First-principles data

formula, symmetry, functional, remark, result
orthorhombic SnIrSe, Pbca, optB86b-vdW, -, unit cell volume (24 atoms) 484.8 Å³; volume per atom 20.20 Å³
LaMgPt2Si2, P-3m1, DFT-r2SCAN, -, unit cell volume (Z = 1) 112.5 Å³
L12 Cu3Al, -, OFR2, -, unit cell volume (4 atoms) 47.87 Å³
orthorhombic Y6Ru5Ga, Immm, DFT-r2SCAN, -, unit cell volume 480.7 Å³; number of formula units Z 2
cubic AuGa2, Fm-3m, r2SCAN0, -, unit cell volume (Z = 4) 219.6 Å³
monoclinic Ag4Ga3Ru(SO4)8, C2/m, r2SCANh, -, unit cell volume (Z = 2) 1189 Å³; volume per atom 12.39 Å³
monoclinic Sr2Ag2TiSe5, C2/m, SevenNet-l3i5 (machine-learned potential), -, unit cell volume 499.2 Å³; number of atoms in the cell 20
hexagonal TaP, P-6m2, optB88-vdW, -, unit cell volume (2 atoms) 32.12 Å³
trigonal HgCl2, P-3m1, rev-vdW-DF2, -, unit cell volume 77.28 Å³; number of atoms in the cell 3
tetragonal LaIr2Ga2, P4/nmm, DFT-r2SCAN, -, unit cell volume (Z = 2) 189.3 Å³
PtNi2Cu5, I4/mmm, EAM (force field), -, unit cell volume (Z = 2) 184.7 Å³
Tl4Ra3O9, R32, DFT-r2SCAN, -, "unit cell volume (hexagonal axes, 48 atoms) 835.2 Å³"
monoclinic SnGe2SiSe4S4, P2, DFT-PBEsol, -, unit cell volume 310.2 Å³; number of formula units Z 1
triclinic MoRuIr6Co4, P-1, DFT-PBEsol, -, unit cell volume (Z = 1) 155.2 Å³
cubic BaSrCaRuO6, F-43m, WC, not the ground state, unit cell volume 558.9 Å³; number of atoms in the cell 40
orthorhombic HgW4S8, Amm2, DFT-r2SCAN, -, unit cell volume 667.2 Å³; number of formula units Z 2
trigonal TiSnSe4, P3m1, r2SCAN+rVV10, -, unit cell volume 147.5 Å³; number of atoms in the cell 6; volume per atom 24.59 Å³
tetragonal Ba7Bi3N2, I4/mmm, PET-MAD-S 1.6 (machine-learned potential), -, unit cell volume 869.0 Å³; number of atoms in the cell 24; volume per atom 36.21 Å³
Fe3Pt4Cu2, C2/m, DFT-r2SCAN, -, unit cell volume 245.0 Å³; number of atoms in the cell 18
tetragonal Ca2AuPd, P4/mmm, HSE12s, -, unit cell volume (Z = 1) 94.03 Å³; volume per atom 23.51 Å³
CaMg6MnO8, P4/mmm, r2SCAN+U, -, unit cell volume (16 atoms) 163.8 Å³; volume per atom 10.24 Å³
monoclinic Ba3ZnNi2O6, C2, PET-OMat-S+D3(BJ) (machine-learned potential), -, unit cell volume 407.8 Å³; number of atoms in the cell 24; volume per atom 16.99 Å³
trigonal In3PAs2, P3m1, PET-OMAD-S (machine-learned potential), -, unit cell volume 327.3 Å³; number of atoms in the cell 12
Pd3Pb, Pm-3m, DFT-PBEsol, -, unit cell volume (4 atoms) 65.85 Å³
SrSnO3, Imma, DFT-PBEsol, -, unit cell volume (Z = 4) 264.7 Å³; volume per atom 13.24 Å³
monoclinic K4Ti2(PO4)F9, P21/c, DFT-r2SCAN, -, unit cell volume 1229 Å³; number of atoms in the cell 80; volume per atom 15.36 Å³
trigonal RbAm2Cl6, P-31m, r2SCAN+rVV10, -, unit cell volume 306.8 Å³; number of formula units Z 1
trigonal Bi2SbS3, P-3m1, PET-OMat-S (machine-learned potential), -, unit cell volume 148.0 Å³; number of atoms in the cell 6
rhombohedral ordered K0.5Na0.5ScTe2, R-3m, r2SCAN+rVV10, -, "unit cell volume (hexagonal axes, 24 atoms) 724.1 Å³"
trigonal Hf4TiSSe9, P3m1, HSE06+D3(BJ), -, unit cell volume 341.5 Å³; number of formula units Z 1
triclinic C6H14N4O4Te2, P-1, vdW-DF3-opt1, -, unit cell volume (30 atoms) 335.1 Å³; volume per atom 11.17 Å³
trigonal MgZnO2, P3m1, DFT-r2SCAN, -, unit cell volume 47.29 Å³; number of formula units Z 1; volume per atom 11.82 Å³